Formula, Symmetry, Functional, Result
La₂AlGe, P2₁/m, r2SCAN, mean La Bader volume 26.9 Å^3; mean Al Bader volume 25.6 Å^3; mean Ge Bader volume 33.5 Å^3
LiSr₂RuN₄, P2₁/m, r2SCAN, mean Li Bader volume 3.2 Å^3; mean Sr Bader volume 16.9 Å^3; mean Ru Bader volume 12.3 Å^3; mean N Bader volume 16.9 Å^3
RuRhPt₂, I-4m2, r2SCAN, mean Ru Bader volume 13.2 Å^3; mean Rh Bader volume 13.4 Å^3; mean Pt Bader volume 15.5 Å^3
MgZnO₂, P3m1, r2SCAN, mean Mg Bader volume 5.0 Å^3; mean Zn Bader volume 10.6 Å^3; mean O Bader volume 15.8 Å^3